Calculated properties

Crystal; Symmetry; Functional; Remark; Result
AlIr2O6; Pnnm; r2SCAN; the magnetic order is undecided; net magnetic moment 0.00 μB per formula unit
NaNiO4Sn; Pmc2_1; r2SCAN; another spin order may be lower; total magnetic moment per formula unit 1.00 μB
Ga2Hf2N5Na; P3m1; r2SCAN; -; total magnetic moment 0.00 μB/formula unit
FeO3V; R3c; r2SCAN; "doubtful; other calculations of this phase find no net moment"; net moment 5.78 μB/formula unit
Cu2Ni2Rh; I4/mmm; vdW-DF-C09; another spin order may be lower; net magnetic moment 1.36 μB per formula unit
Pt4Ti3; R-3; r2SCAN; -; magnetic moment 0.00 μB/formula unit
Al3As4Ga; P-43m; r2SCAN; -; magnetic moment 0.00 μB/formula unit
LiSn2Te3; R-3m; r2SCAN+rVV10; -; total magnetic moment 0.00 μB per formula unit
BF4Li; Cmcm; r2SCAN; -; total spin moment 0.00 μB/formula unit
B2Co5FeTa2; P4/mbm; r2SCAN; -; M_tot 8.82 μB per formula unit
Ca2NiGe2; C2/m; r2SCAN; -; total spin moment per formula unit 0.00 μB
Ca4N4Si; P2_1/c; r2SCAN; -; magnetic moment 0.00 μB per formula unit
Co5Ti3; Cmmm; r2SCAN; -; total magnetic moment 5.09 μB per formula unit
chalcopyrite As2CdSi; I-42d; PBEsol; -; total spin moment 0.00 μB per formula unit
LiBrO3; Pnma; r2SCAN; -; magnetic moment 0.00 μB/formula unit
HfOS; P3m1; r2SCAN+rVV10; -; net magnetic moment 0.00 μB/formula unit
MnPd2Sn; Fm-3m; r2SCAN0; -; total magnetic moment per formula unit 4.67 μB
Cu2Rb2Se4Zr; C222; r2SCAN+rVV10; -; total magnetic moment per formula unit 0.00 μB
CdMnTe2; P4/mmm; PBEsol; not the ground state; magnetic moment 4.74 μB per formula unit
Cs2O7PbTa2; Fmm2; r2SCAN; -; magnetic moment per formula unit 0.00 μB
Ca2O4Ru; Cmce; PBEsol; -; M_tot 1.21 μB per formula unit
Au2InTi; P4/mmm; PBEsol; another spin order may be lower; magnetic moment 0.73 μB/formula unit
NbSe4V; C2/m; HSE12s; another spin order may be lower; magnetic moment 2.00 μB/formula unit
Co2FeO5Zn2; C2; r2SCAN+U; -; magnetic moment per formula unit 2.0 μB
CoRu2Sc3; P4/mmm; r2SCAN; -; net moment per formula unit 0.00 μB
DySi6Y2; R-3m; HSE06; another spin order may be lower; total spin moment 4.87 μB/formula unit
C4VW3; P6_3/mmc; r2SCAN; the magnetic order is undecided; magnetic moment 0.74 μB/formula unit
AgCu4Lu; F-43m; r2SCAN; -; total magnetic moment per formula unit 0.00 μB
Co4Mn2SbSn; R-3m; PBE; another spin order may be lower; total spin moment 10.98 μB/formula unit
Hf3O8Si; I-42m; r2SCAN; -; magnetic moment 0.00 μB per formula unit
CoO3Ru; R3c; WC; not the ground state; magnetic moment 0.00 μB/formula unit
O4Sr2V; I4/mmm; r2SCANh; -; magnetic moment per formula unit 0.00 μB